First-principles data

SP2O6F2 [P-3, No. 147] by PBEsol+D3(BJ) (remark: doubtful: it includes the strain energy of another functional's geometry) -> heat of formation -1.8 eV per atom
Co2B [I4/mcm, No. 140], beryllium at the cobalt position, 1 in 16 by r2SCAN -> lattice parameter a 4.927 Å, lattice parameter c 4.186 Å, average bond length at the dopant site (15 nearest neighbors) 2.428 Å, change in cell volume per atom -1.510 %
InPdTh [P-62m, No. 189] by r2SCAN -> unscreened free-electron (Drude) plasma energy 2.85 eV, lowest unscreened intraband plasma energy over electric-field directions 2.38 eV, lowest-energy plasmon 13.30 eV, LSPR quality factor −ε′/ε″ (λ = 633 nm) 0.02, fraction of incident sunlight absorbed by an opaque specimen 42 %, daylight transmittance of a 10 nm film 21 %
ZnIrCoTa [F-43m, No. 216] by r2SCAN -> volume scaling exponent of the magnetic moment 1.15, bulk modulus 230 GPa
PdRuYSi2 [I-4m2, No. 119] by r2SCAN -> unscreened free-electron (Drude) plasma energy 4.20 eV, lowest unscreened intraband plasma energy over electric-field directions 3.66 eV, lowest-energy plasmon 16.67 eV, LSPR quality factor −ε′/ε″ (λ = 633 nm) 0.34, fraction of incident sunlight absorbed by an opaque specimen 43 %, daylight transmittance of a 10 nm film 32 %
CrSrF4 [I4/mcm, No. 140] by r2SCAN+U -> bulk modulus B_0 72 GPa
cubic ZrO2 [Fm-3m, No. 225] by RPBE -> heat of formation -3.1 eV per atom; vs measured: ZrO2 (phase not stated): formation enthalpy -1101 kJ/mol (298 K)
antiperovskite Co3SnC [Pm-3m], (310) surface by r2SCAN -> vacuum work function 4.6 eV
ReCs2Br6 [Fm-3m, No. 225] by r2SCAN+rVV10 -> energy above hull (E_hull) 0.0 meV atom⁻¹, cohesion energy 3.33 eV per atom, ρ_calc 5.14 g cm⁻³, formation energy per atom including spin-orbit coupling -1.267 eV per atom
Pm2PrN3 [P-3m1, No. 164] by r2SCAN -> m_e* (DOS) 0.38 m₀, effective density of states in the conduction band at 300 K 5.9e+18 cm^-3, energy separation to the next conduction band 3.16 eV, m_h 0.44 m₀, valence band DOS mass 1.2 m₀, effective density of states in the valence band at 300 K 3.3e+19 cm^-3
C20H12ClO2PS [P-1, No. 2] by r2SCAN+rVV10 -> energy above hull (E_hull) 210 meV atom⁻¹, cohesion energy 5.39 eV per atom, ρ_calc 1.59 g cm⁻³
InB4NAs4 [R3m] by GFN1-xTB (tight binding) -> frequency of the lowest Γ-point optical mode (negative values denote imaginary frequencies) 51.54 cm^-1
Al4AuCu3Ca2 [P-4m2, No. 115] by r2SCAN -> average volume per atom 18 A^3/atom
Y6C2NSe3 [C2/m, No. 12] by r2SCAN (remark: metallic, and in good metals electrons carry most of the heat) -> bulk modulus divided by modulus of rigidity 1.46, longitudinal wave velocity 6.03 km/s, speed of sound (transverse waves) 3.61 km/s, average speed of sound 3.99 km/s, Θ_D 440 K, lower limit of lattice thermal conductivity 1.0 W m⁻¹ K⁻¹
SnAg3Ba2Sb4 [P-4m2, No. 115] by r2SCAN+rVV10 -> wavelength at the reflectance minimum 690 nm, reflectance R(λ_dip) 44 %
Ag2Au4In3 [C2/m] by r2SCAN -> elastic constant C11 160 GPa, elastic constant C12 84.7 GPa, elastic constant C13 80.4 GPa, elastic constant C22 84.2 GPa, elastic constant C23 86.3 GPa, elastic constant C33 115 GPa